Simulation summary

According to r2SCAN+rVV10, cesium sodium tin phosphide (Cs3Na2SnP3) (No. 64) has an EFG V_zz (Sn) of -7.38 ×10²¹ V/m² and a quadrupole asymmetry parameter for tin of 0.94. According to r2SCAN, wurtz-stannite CZSiS has an EFG V_zz (Cu) of -1.68 ×10²¹ V/m², a quadrupole asymmetry parameter for copper of 0.88, an absolute value of eQV_zz/h at the copper nucleus of 8.95 MHz, a highest NQR transition frequency for Cu of 5.02 MHz, an EFG V_zz (Zn) of 1.48 ×10²¹ V/m² and a quadrupole asymmetry parameter for zinc of 0.42. According to r2SCAN, intermetallic MnCu3 (No. 221) has an EFG V_zz (Mn) of -0.22 ×10²¹ V/m², a quadrupole asymmetry parameter for manganese of 0.00, an absolute value of eQV_zz/h at the manganese nucleus of 1.76 MHz, a highest NQR transition frequency for Mn of 0.528 MHz, an EFG V_zz (Cu) of -1.12 ×10²¹ V/m² and a quadrupole asymmetry parameter for copper of 0.00. According to r2SCAN, intermetallic LaAu2Zn4 (No. 136) has an EFG V_zz (La) of 6.48 ×10²¹ V/m², a quadrupole asymmetry parameter for lanthanum of 0.38, an absolute value of eQV_zz/h at the lanthanum nucleus of 32.3 MHz, a highest NQR transition frequency for La of 6.82 MHz, an EFG V_zz (Zn) of 3.45 ×10²¹ V/m² and a quadrupole asymmetry parameter for zinc of 0.18. At the r2SCAN+rVV10 level, CsLiB2Br8 (R-3) shows an EFG V_zz (Cs) of 1.57 ×10²¹ V/m², a quadrupole asymmetry parameter for cesium of 0.00, an absolute value of eQV_zz/h at the cesium nucleus of 0.131 MHz, a highest NQR transition frequency for Cs of 0.028 MHz, an EFG V_zz (Li) of 0.00 ×10²¹ V/m² and an EFG V_zz (B) of -0.123 ×10²¹ V/m². According to r2SCAN, intermetallic Sr3CaPd8 (No. 160) has an EFG V_zz (Ca) of -0.14 ×10²¹ V/m², a quadrupole asymmetry parameter for calcium of 0.00, an absolute value of eQV_zz/h at the calcium nucleus of 0.135 MHz and a highest NQR transition frequency for Ca of 0.029 MHz. At the r2SCAN level, intermetallic MgIn2GaSn2 (No. 72) shows an EFG V_zz (Mg) of -0.22 ×10²¹ V/m², a quadrupole asymmetry parameter for magnesium of 0.74, an absolute value of eQV_zz/h at the magnesium nucleus of 1.05 MHz, a highest NQR transition frequency for Mg of 0.289 MHz, an EFG V_zz (In) of -4.91 ×10²¹ V/m² and a quadrupole asymmetry parameter for indium of 0.36. At the r2SCAN+rVV10 level, cesium calcium niobium chloride (Cs2CaNb6Cl18) (No. 148) shows an EFG V_zz (Cs) of 2.44 ×10²¹ V/m², a quadrupole asymmetry parameter for cesium of 0.00, an absolute value of eQV_zz/h at the cesium nucleus of 0.203 MHz, a highest NQR transition frequency for Cs of 0.043 MHz, an EFG V_zz (Ca) of -0.35 ×10²¹ V/m² and a quadrupole asymmetry parameter for calcium of 0.00. At the r2SCAN+U level, AsCoIrO6 (No. 163) shows an EFG V_zz (Co) of 9.32 ×10²¹ V/m², a quadrupole asymmetry parameter for cobalt of 0.00, an absolute value of eQV_zz/h at the cobalt nucleus of 94.7 MHz, a highest NQR transition frequency for Co of 20.3 MHz, an EFG V_zz (As) of 2.73 ×10²¹ V/m² and a quadrupole asymmetry parameter for arsenic of 0.00. At the r2SCAN+U level, sodium iron indium oxide (Na3FeIn2O6) (No. 12) shows an EFG V_zz (Fe) of 1.79 ×10²¹ V/m², a quadrupole asymmetry parameter for iron of 0.30, an EFG V_zz (In) of 5.05 ×10²¹ V/m², a quadrupole asymmetry parameter for indium of 0.06, an absolute value of eQV_zz/h at the indium nucleus of 94.3 MHz and a highest NQR transition frequency for In of 15.7 MHz. At the r2SCAN level, magnesium iridium boride (Mg2Ir2B) (No. 65) shows an EFG V_zz (Mg) of -0.84 ×10²¹ V/m², a quadrupole asymmetry parameter for magnesium of 0.26, an absolute value of eQV_zz/h at the magnesium nucleus of 4.04 MHz, a highest NQR transition frequency for Mg of 1.20 MHz, an EFG V_zz (B) of 2.13 ×10²¹ V/m² and a quadrupole asymmetry parameter for boron of 0.22. At the r2SCAN+rVV10 level, InNb4Se4Te4 (No. 160) shows an EFG V_zz (In) of -3.29 ×10²¹ V/m², a quadrupole asymmetry parameter for indium of 0.00, an absolute value of eQV_zz/h at the indium nucleus of 61.3 MHz and a highest NQR transition frequency for In of 10.2 MHz. According to r2SCAN, intermetallic CaYNi4Sn2 (No. 187) has an EFG V_zz (Ca) of -2.87 ×10²¹ V/m², a quadrupole asymmetry parameter for calcium of 0.00, an absolute value of eQV_zz/h at the calcium nucleus of 2.83 MHz, a highest NQR transition frequency for Ca of 0.607 MHz, an EFG V_zz (Y) of -6.14 ×10²¹ V/m² and a quadrupole asymmetry parameter for yttrium of 0.00. At the r2SCAN+U level, magnesium zinc cobalt oxide (Mg6ZnCoO8) (No. 123) shows an EFG V_zz (Zn) of 0.113 ×10²¹ V/m², a quadrupole asymmetry parameter for zinc of 0.54, an absolute value of eQV_zz/h at the zinc nucleus of 0.332 MHz, a highest NQR transition frequency for Zn of 0.095 MHz, an EFG V_zz (Co) of 10.8 ×10²¹ V/m² and a quadrupole asymmetry parameter for cobalt of 0.02. At the r2SCAN level, intermetallic TiNi5Al4 (No. 123) shows an EFG V_zz (Ti) of 0.25 ×10²¹ V/m², a quadrupole asymmetry parameter for titanium of 0.00, an absolute value of eQV_zz/h at the titanium nucleus of 1.49 MHz and a highest NQR transition frequency for Ti of 0.319 MHz. According to r2SCAN+rVV10, SSi2Te3 (No. 8) has an EFG V_zz (Si) of 0.36 ×10²¹ V/m², a quadrupole asymmetry parameter for silicon of 0.55, an EFG V_zz (S) of -12.7 ×10²¹ V/m², a quadrupole asymmetry parameter for sulfur of 0.76, an absolute value of eQV_zz/h at the sulfur nucleus of 21.4 MHz and a highest NQR transition frequency for S of 11.7 MHz.